Simulation summary

compound, space group, system, method, result
Sc-Ni-Rh compound Sc₃NiRh, "P2₁/m, no. 11", -, r2SCAN meta-GGA, color coordinate L* 77; CIELAB a* -1; CIE 1976 b* coordinate 6; CIELAB chroma 6
EuY2TaO7, Cmcm, -, r2SCAN meta-GGA, average Bader volume of Eu 15.4 Å³; average Bader volume of Y 12.2 Å³; average Bader volume of Ta 9.0 Å³; average Bader volume of O 14.0 Å³
LaBrCl₂, "P2₁/m, no. 11", -, r2SCAN+rVV10, mean Bader charge on lanthanum atoms 2.10 e; mean Bader charge on bromine atoms -0.66 e; mean Bader charge on chlorine atoms -0.72 e
K₄AmF₁₀ (potassium americium fluoride), "C2/m, no. 12", -, HSE06 hybrid DFT, computed direct gap Eg^dir 2.53 eV
Zr₃S₂Se₃Te, "P3m1, no. 156", -, HSE06 hybrid DFT, N(E) within ~0.2 eV of EF 0.144 states/eV per atom
Y-Fe-Ir compound Y₃Fe₂Ir₄, "P-1, no. 2", -, r2SCAN meta-GGA, mean Bader charge on yttrium atoms 1.65 e; mean Bader charge on iron atoms 0.18 e; mean Bader charge on iridium atoms -1.33 e
SrWBS5, Cmme, -, r2SCAN meta-GGA, net magnetization 0.00 μ_B/atom
KAgO, I4/mmm, "interstitial O, in the growth that favours it most", r2SCAN with HSE06 band edges, E_form (EF at midgap) 1.68 eV